Simulation summary

Within DFT (r2SCAN), orthorhombic FeCo₂Pt₆ (space group Fmmm, #69) is found to have a formation energy per atom of -0.23 eV/atom. Within r2SCAN with HSE06 band edges, O vacancy in ceria (CeO2) (space group Fm-3m) (in the growth that favours it most) (remark: further charges may be stable) is found to have a ΔH_f (E_F = E_VBM + E_g/2) of -1.73 eV. tetragonal Ba₂Pd₃Ga₄Ge (space group P4̄m2, #115) was studied in DFT (r2SCAN), where its V_zz(Ba) equals 1.68 ×10²¹ V/m², its EFG asymmetry (Ba) equals 0.55, its absolute value of eQV_zz/h at the barium nucleus equals 9.59 MHz, its highest-frequency Ba NQR line equals 5.03 MHz, its V_zz(Ge) equals -11.3 ×10²¹ V/m² and its EFG asymmetry (Ge) equals 0.00. Within hybrid DFT (HSE06), monoclinic GaIn₂B₂As₅ (space group Cm, #8) is found to have an atomic volume of 20.6 A^3/atom. Within DFT-PBEsol, La3MnSb (space group P4mm) is found to have a lowest ω_opt(Γ) (< 0 if imaginary) of -111.5 1/cm. Within DFT (r2SCAN), cubic HfVMn₂ (space group Fm3̄m, #225) is found to have a DOS at the Fermi level (SOC included) of 1.01 per eV per atom and a cohesive energy E_c including the spin-orbit interaction of 4.32 eV/atom. Within r2SCAN+D4, chalcopyrite AgGaS2 (space group I-42d) is found to have a static ε_r of 8.9. Experimentally, it has a static permittivity of 8.37 (chalcopyrite). Within vdW-DF-cx, rhombohedral tungsten disulfide is found to have a lowest ω_opt(Γ) (< 0 if imaginary) of 295.1 1/cm. Within r2SCAN+rVV10, BiPdScSe3 (space group P21/m) is found to have a CBM effective mass of 0.57 m₀. Within DFT (r2SCAN), tetragonal Y₄Pd₃Al₁₆ (space group P4/mmm, #123) is found to have a V_zz(Y) of 2.89 ×10²¹ V/m² and an EFG asymmetry (Y) of 0.70. Within DFT (r2SCAN), the (010) surface of ZnSi2PN5 (space group Cm) is found to have a surface ionization potential of 5.73 eV. Within SevenNet-0+D3(BJ) (machine-learned potential), SrCuO6I (space group P312) (+1.5% uniaxial strain along [1-100]) is found to have a lowest ω_opt(Γ) (< 0 if imaginary) of 105.8 1/cm. Within DFT (r2SCAN), tetragonal Mn₂Pt₈P (space group P4/mmm, #123) is found to have a density of states at the Fermi energy of 0.57 per eV per atom. Within vdW-DF3-opt1, orthorhombic TaW₂C (space group Cmmm, #65) is found to have an atomic volume of 14.1 A^3/atom. Within r2SCAN with HSE06 band edges, a magnesium-on-sodium substitution in orthorhombic CsNaTiO₃ (space group Cmcm, #63) (remark: further charges may be stable) is found to have a FWHM at 300 K of the luminescence from hole capture by a centre of charge 0 of 0.66 eV. Within r2SCAN+rVV10, trigonal AgInZrBr₆ (space group P3̄1c, #163) is found to have a ΔE_hull of 78 meV atom⁻¹, a cohesive energy E_c of 3.42 eV/atom and a crystallographic density D_x of 4.48 g/cm3. a (101̄0)-oriented hexagonal Cr₆SbSe₅ surface (space group P6̄2m, #189) was studied in r2SCAN+rVV10, where its E_vac − E_F equals 4.45 eV. Within vdW-DF3-opt1, Ca2PdNiZn (space group Imm2) (+3% biaxial strain in the (001) plane) is found to have an atomic volume of 20.1 A^3/atom. Within PET-MAD-S 1.6 (machine-learned potential), monoclinic CsPH (space group C2/m, #12) (on the lattice of CsAsH) is found to have a bulk elastic modulus of 8 GPa. tetragonal Li₂EuSiS₄ (space group I4̄2m, #121) was studied in r2SCAN shifted to the HSE06 gap, where its real part of the refractive index at 589 nm with the electric field perpendicular to c equals 2.17 and its refractive index at 589 nm for light polarized along c equals 2.16. tetragonal MgZn₂BeO₄ (space group I4̄2m, #121) was studied in DFT (r2SCAN), where its density of states effective mass for electrons equals 0.33 m₀, its N_c at 300 K equals 4.7e+18 per cm³, its gap to the next-higher conduction band equals 3.61 eV, its hole effective mass m_p* equals 2.1 m₀, its m_h* (DOS) equals 3.5 m₀ and its effective density of states in the valence band at 300 K equals 1.6e+20 per cm³. tetragonal iron orthogermanate (space group I4₁/a, #88) was studied in r2SCAN+U and PBEsol+U, where its optical permittivity ε_opt equals 4.85, its ionic contribution to the dielectric constant equals 6.05, its optical index n equals 2.20, its refractive index anisotropy (Δn) equals 0.001, its normal-incidence reflectivity from ε_∞ equals 0.141 and its optical polarizability equals 10.1 Å³ per formula unit. A native oxygen interstitial in orthorhombic Zr₆O₁₁ (space group Pmm2, #25) was studied in the study of a defect (r2SCAN, against HSE06's band edges), where its defect formation energy at mid-gap under the most favorable growth conditions equals -1.11 eV and its formation energy of the interstitial with the Fermi level at midgap, referenced to the pure element equals -6.53 eV. Interstitial Sn in chalcopyrite CdSnP2 (space group I-42d) (in the growth that favours it most) was studied in r2SCAN+rVV10 with HSE06 band edges (remark: further charges may be stable), where its ΔH_f (E_F = E_VBM + E_g/2) equals 3.04 eV.